Simulation summary

1. TaCrGaC (P6₃mc): r²SCAN shear modulus 107 GPa, Young's modulus 265 GPa, Poisson ratio 0.24, density 9.90 g/cm³, hydrostatic bulk modulus 170 GPa, universal anisotropy index 0.07
2. Ce₈Pt₂ZrO₂₀ (P1): r2SCAN+U shear modulus 67 GPa, Young's modulus 179 GPa
3. DyNbB₄ (P6/mmm): GGA-PBEsol shear modulus 224 GPa, Young's modulus 509 GPa
4. ZrCu₅Zn₇ (Imm2): r²SCAN shear modulus 49.2 GPa, Young's modulus 131 GPa, Poisson ratio 0.33, density 8.16 g/cm³, hydrostatic bulk modulus 126 GPa, universal anisotropy index 0.50
5. Ti2MnFe (Fm-3m): r²SCAN shear modulus 46.5 GPa, Young's modulus 110 GPa, Poisson ratio 0.18, density 6.09 g/cm³, hydrostatic bulk modulus 57.0 GPa, universal anisotropy index 0.06
6. Li₄Pb₃Ni₃Nb₂O₁₆ (Cm): r2SCAN+U shear modulus 56 GPa, Young's modulus 146 GPa
7. CoSbSe₃ (Pnma): r2SCAN+rVV10 shear modulus 31.3 GPa, Young's modulus 77.8 GPa, Poisson ratio 0.24, density 6.51 g/cm³, hydrostatic bulk modulus 47.8 GPa, universal anisotropy index 0.98
8. Cd₂SiTe₄ (I4̄2m): r²SCAN shear modulus 12 GPa, Young's modulus 32 GPa
9. Mg₂Cd₂TeSe₃ (C2): r2SCAN+rVV10 shear modulus 15 GPa, Young's modulus 41 GPa
10. Y₂FeAlO₆ (P2₁/c): r2SCAN+U shear modulus 106 GPa, Young's modulus 271 GPa, Poisson ratio 0.28, density 5.50 g/cm³, hydrostatic bulk modulus 203 GPa, universal anisotropy index 0.15
11. CoGa₅ (I4/mcm): r²SCAN shear modulus 41.4 GPa, Young's modulus 109 GPa, Poisson ratio 0.31, density 7.24 g/cm³, hydrostatic bulk modulus 92.1 GPa, universal anisotropy index 0.64
12. Zr3Ta3C (Fd-3m): r²SCAN shear modulus 42 GPa, Young's modulus 116 GPa
13. MgNiRh₂B (P4/mmm): r²SCAN shear modulus 96.3 GPa, Young's modulus 246 GPa, Poisson ratio 0.28, density 7.82 g/cm³, hydrostatic bulk modulus 183 GPa, universal anisotropy index 0.75
14. Ni₃O₄ (Cmmm): r2SCAN+U shear modulus 89 GPa, Young's modulus 226 GPa
15. SrNiSi₂O₆ (C2/c): r2SCAN+U shear modulus 70 GPa, Young's modulus 178 GPa
16. ZrPtSn (F-43m): r²SCAN shear modulus 70 GPa, Young's modulus 182 GPa